AgCuBa2F12 (C2/m) was studied in r2SCAN, where its conventional cell volume equals 453.9 Å³, its number of atoms in the cell equals 32 and its volume per atom equals 14.19 Å³.
Within PBE, ZnRu2Sr6O12 (C2/m) is found to have a conventional cell volume of 590.7 Å³ and a number of atoms in the cell of 42.
Within PBEsol, SnGe2N4 (Imma) is found to have a conventional cell volume (28 atoms) of 309.2 Å³ and a volume per atom of 11.04 Å³.
B5N3PAs (Imm2) was studied in HSE06, where its conventional cell volume equals 164.5 Å³ and its number of formula units Z equals 2.
In6N2PAs3 (P3m1) was studied in MACE-MPA-0 (machine-learned potential), where its conventional cell volume (Z = 1) equals 292.1 Å³.
Within SevenNet-0 (machine-learned potential), ZnV2O6 (C2/m) is found to have a conventional cell volume (18 atoms) of 244.5 Å³.
Within PET-OMAD-S+D3(BJ) (machine-learned potential), C5P4 (R3c) is found to have a conventional cell volume (hexagonal axes) of 937.9 Å³ and a number of formula units Z of 6.
Within PET-OMat-S (machine-learned potential), Hf3Si (Pm-3m) is found to have a conventional cell volume (4 atoms) of 77.53 Å³.